{"formula": "(213̄0)-oriented β-CuI surface", "sg": "#186", "case": "terminated by CuI over CuI", "xc": "r²SCAN+rVV10", "Δz of surface Cu (positive away from the slab center) [Å]": -1.06, "Δz of surface I (positive away from the slab center) [Å]": 0.38}
{"formula": "(100)-oriented tetragonal intermetallic TaW₄Mo₄ surface", "sg": "#139", "case": "9.5 Å thick film", "xc": "DFT (PBEsol)", "work function [eV]": 4.23}
{"formula": "orthorhombic intermetallic La₃Ru₂Ga₉", "sg": "#71", "xc": "r2SCAN meta-GGA", "n(La 5d) per atom summed over filled states": 2.3, "centre of gravity of the occupied La 5d states with respect to the Fermi energy [eV]": -2.58, "n(La 4f) per atom summed over filled states": 0.2, "centre of gravity of the occupied La 4f states with respect to the Fermi energy [eV]": -1.68, "n(Ru 4d) per atom summed over filled states": 7.4, "centre of gravity of the occupied Ru 4d states with respect to the Fermi energy [eV]": -1.97}
{"formula": "amorphous La36Hf35Ta29 oxide", "xc": "r2SCAN meta-GGA", "remark": "a learned potential made the glass", "ε(0)": 19.978}
{"formula": "C-type Sc₂O₃", "case": "Si–vacancy defect pair (Si(Sc)–V(Sc))", "xc": "HSE06 hybrid DFT", "remark": "the host may rearrange around Si_Sc–v_Sc(+1)", "E_bind (> 0 is attractive) for Si(Sc)• + V(Sc)× ⇌ (Si(Sc)-V(Sc))• [eV]": 1.10}
{"formula": "tetragonal Ca₂La₄As₃N₂", "sg": "#139", "xc": "r²SCAN+rVV10", "unscreened intraband plasma energy [eV]": 2.04, "smallest principal Drude plasma energy ħω_p [eV]": 0.42, "lowest plasmon energy [eV]": 0.82, "width of the transparent window on the high-energy side of the plasmon [eV]": 0.62, "absorptance averaged over the solar spectrum in the opaque limit [%]": 69, "daylight transmission at 10 nm thickness [%]": 53}
{"formula": "triclinic Cu₅Mn₂(PO₄)₄(OH)₂", "sg": "#2", "xc": "r²SCAN+U", "energy above the convex hull [meV/atom]": 2, "ρ_calc [g/cm^3]": 4.26}
{"formula": "CsGa2RuO6", "sg": "Cmcm", "xc": "r²SCAN+rVV10", "largest atomic magnetic moment [μB]": 1.60, "μ0M [T]": 0.00, "energy by which FM order is favored over the best competing order [meV per magnetic atom]": -73}
{"formula": "CsAu (110) (Pm3̄m) grown on MoTe₂ (0001) (P6₃/mmc), coincidence cell 2", "xc": "r²SCAN+rVV10 with HSE06 band edges", "VBM of the film relative to the substrate [eV]": 0.767, "CBM of the film relative to the substrate [eV]": 0.629}
{"formula": "monoclinic Hg₂ZnS₂Se", "sg": "#8", "case": "S-site Te (Te(S)) (site 4 of 4), 1 in every 12 substituted", "xc": "r²SCAN+SOC", "remark": "doubtful: it includes the strain energy of another functional's geometry", "substitutional energy [eV]": 0.59}
{"formula": "orthorhombic Ca₂Al₂Se₅ (calcium aluminum selenide)", "sg": "#46", "xc": "MACE-MPA-0 (machine-learned potential)", "formation enthalpy [eV/atom]": -1.30}
{"formula": "cubic Ba₄Te₃ (barium telluride)", "sg": "#220", "xc": "r2SCAN meta-GGA", "ρ_calc [g/cm^3]": 5.47, "signed distance to the hull of all other phases (positive above) [meV/atom]": 112, "cohesive energy [eV/atom]": 3.84, "DOS at EF [per eV per atom]": 0.66}
{"formula": "rhombohedral Zr₃Ti₅N₈ (zirconium titanium nitride)", "sg": "#166", "case": "N-site O (O(N)) (site 1 of 4), 4.17% O doping", "xc": "r2SCAN meta-GGA", "unit-cell parameter a [Å]": 3.094, "lattice constant c [Å]": 60.62, "mean dopant-site bond length (CN = 6) [Å]": 2.300, "change in average atomic volume [%]": 0.176}
{"formula": "amorphous Nb₂O₅-TiO₂ (molar ratio 40.8:59.2)", "xc": "r²SCAN with HSE06's shift", "remark": "a learned potential made the glass", "computed optical band gap (Tauc) [eV]": 4.045, "refractive index at 633 nm": 2.289}
{"formula": "monoclinic InGaAl₂N₄ (indium gallium aluminum nitride)", "sg": "#12", "case": "12 GPa", "xc": "PBE0", "lowest optical phonon frequency at Γ (imaginary shown as negative) [cm⁻¹]": 164.5}
{"formula": "I4/mmm Ca4P2O(001) on P42/mnm SnO2(100)", "xc": "r²SCAN+rVV10 with HSE06 band edges", "VBM of the film relative to the substrate [eV]": 3.25, "CBM of the film relative to the substrate [eV]": 2.43}